Simulation summary

When rhombohedral MgZrO₃ [R3̄, no. 148] is calculated with r2SCAN + SOC, the r2SCAN gap with the coupling is 5.10 eV. When gold substituting for cadmium (next to 4 S) in tetragonal ordered Mg₀.₄Cd₀.₆S₀.₈Te₀.₂ [I4̄m2, no. 119] (1 of 15 replaced) is calculated with DFT (LDA) (remark: doubtful: the moment doesn't fit the electron count, so bands are partly filled on this k-mesh), the net spin moment of the cell is 0.848 μB and the largest spin moment on one atom is 0.129 μB. We ran DFT-r2SCAN on NbPdSi [Pnma] (-1% biaxial strain in the (001) plane) and found that its density of states within about 0.4 eV of the Fermi level is 0.528 states/eV per atom, its energy relative to the unstrained cell is 3.102 meV/atom and its mean in-plane stress, positive in tension is -3.339 GPa. We ran DFT-r2SCAN on monoclinic CaRuAl₁₁ [C2/m, no. 12] and found that its interband ε2 (0.5 eV) is 129, its interband ε2 (0.75 eV) is 84, its interband ε2 (1 eV) is 65, its interband ε2 (1.25 eV) is 51, its interband ε2 (1.5 eV) is 40 and its interband ε2 (2 eV) is 31. When a (101̄1)-oriented hexagonal Y₃GeN₂ surface [P6₃/mmc, no. 194] is calculated with r2SCAN+rVV10, the surface energy is 1.55 J/m2. When a (100)-oriented NaCl-type HgTe surface (outermost layer HgTe, subsurface HgTe) is calculated with r2SCAN+rVV10, the outer atoms move out from slab middle (Hg) is -0.06 Å and the outer atoms move out from slab middle (Te) is 0.10 Å. We ran r2SCAN with HSE06 band edges on Br on Se's site in LiTbSe2 [R-3m] (in the growth that favours it most) (remark: further charges may be stable) and found that its formation energy with Fermi level in mid gap is -0.51 eV. We ran r2SCAN+U shifted to the HSE06 gap on monoclinic InCr₂F₆ [C2, no. 5] and found that its onset of direct absorption at 1 per μm is 3.19 eV, its calculated onset above band gap is 0.02 eV, its onset of direct absorption at 10 per μm is 4.92 eV, its direct absorption at 589 nm is 0.00 per μm and its efficiency of an ideal solar cell 0.5 μm thick by direct absorption is 1.8 %. We ran mBEEF on monoclinic In₂S₃ [Cc, no. 9] (-3% [010] uniaxial strain) and found that its mean electron effective mass is 0.28 m_e. We ran DFT-r2SCAN on Y2CoSi [Amm2] and found that its mean Bader basin volume (Y) is 17.1 Å³, its mean Bader basin volume (Co) is 24.9 Å³ and its mean Bader basin volume (Si) is 27.5 Å³. When interstitial Hf in Hf3O3N2 [Cm] (in the growth that favours it most) is calculated with r2SCAN with HSE06 band edges, the formation energy with Fermi level in mid gap is 2.56 eV. We ran r2SCAN+rVV10 on orthorhombic LaBiTe [Pnma, no. 62] and found that its electron mass (along a) is 0.38 m_e, its electron mass (along b) is 0.48 m_e and its electron mass (along c) is 0.56 m_e.